Simulation summary

Calculations on FePd₆Sb (P4/mmm) (+1.5% biaxial strain in the (001) plane) with PBEsol yield an average volume per atom of 15.2 Å³/atom.
With r2SCAN+U, we obtain for Ba₂CaCuNi₂F₁₄ (C2/c) an E above hull of 0.0 meV per atom and a density ρ of 4.79 g/cm3.